melt-quenched amorphous YO (atomic ratio Y:O = 40:60), sulfur replacing oxygen (S$_\text{O}$) | hybrid DFT (HSE06) (remark: this method missed its lab check; a learned potential made the glass) | spread (1σ) across sites of the vertical defect level above E$_v$ for charge +2 to +1: 0.29 eV | spread (1σ) across sites of the vertical defect level above E$_v$ for charge +1 to 0: 0.59 eV | spread (1σ) across sites of the vertical defect level above E$_v$ for charge 0 to +1: 0.17 eV
amorphous SrTiO3, W on Ti's site | hybrid DFT (HSE06) (remark: this method missed its lab check; a learned potential made the glass) | spread (1σ) across sites of the vertical defect level above E$_v$ for charge +2 to +1: 0.17 eV | spread (1σ) across sites of the vertical defect level above E$_v$ for charge +1 to +2: 0.17 eV | spread (1σ) across sites of the vertical defect level above E$_v$ for charge 0 to +1: 0.23 eV | spread (1σ) across sites of the vertical defect level above E$_v$ for charge -1 to 0: 0.32 eV